At the r2SCAN + spin-orbit coupling level, BaSrTi2N4 in No. 99 (remark: The undoped crystal's own electrons and holes change the coefficient by 10 μV/K or more up to 10¹⁸ per cm³ at 900 K, and the second set's often at heavier doping and lower temperature too. Those values hang on the gap, and on giving electrons and holes the same relaxation time. r2SCAN usually makes a gap too narrow. HSE06 gives these bands a gap of 1.83 eV) shows an intrinsic Seebeck coefficient along the a axis at 600 K of -494 μV/K, an intrinsic Seebeck coefficient along the a axis at 900 K of -283 μV/K, an undoped c-axis Seebeck coefficient at 600 K of 1170 μV/K and an undoped c-axis Seebeck coefficient at 900 K of 850 μV/K.
According to r2SCAN meta-GGA, Hf4C3N in Pm-3m has a first-neighbor distance r(Hf–C) of 2.31 Å and a first-neighbor distance r(Hf–N) of 2.31 Å.
At the r2SCAN+rVV10 level, C12H24MnN10O10 in No. 2 shows an E_above_hull of 164 meV per atom, an atomisation energy per atom of 4.53 eV/atom and a crystal density of 1.76 g/cm3.
According to r2SCAN+rVV10, La6Sb2Se3S in No. 12 has an optical absorption per unit volume of a small spherical particle in water between 400 and 700 nm of 14 μm²/μm³ and an optical absorption per unit volume of a small spherical particle in water between 700 and 1350 nm of 21 μm²/μm³.
According to EAM (force field), TiTaWMo in No. 35 has a lowest optical phonon frequency at Γ (imaginary shown as negative) of 69.47 cm-1.
According to r2SCAN meta-GGA, ScRuRhGe in No. 216 has a ħω_p of 1.81 eV, a r.m.s. Fermi speed of 4.02 ×10⁵ m/s and a bulk resistivity × electron mean free path of 71.8 ×10⁻¹⁶ Ω m².
According to r2SCAN+rVV10 with HSE06 band edges, Pnma Ca2SiO4(100) on Pnnm CaCl2(010) has a barrier height for holes going from Ca2SiO4 to CaCl2 of 0.878 eV and a barrier height for electrons going from CaCl2 to Ca2SiO4 of -0.237 eV.
At the r2SCAN+rVV10 level, La4SnSbSe2 in No. 10 shows a Sn 5p PDOS per atom integrated over occupied states of 3.0, an occupied Sn 5p band center relative to the Fermi level of -1.24 eV, a Sb 5s PDOS per atom integrated over occupied states of 1.5, an occupied Sb 5s band center relative to the Fermi level of -9.10 eV, a Sb 5p PDOS per atom integrated over occupied states of 3.7 and an occupied Sb 5p band center relative to the Fermi level of -2.26 eV.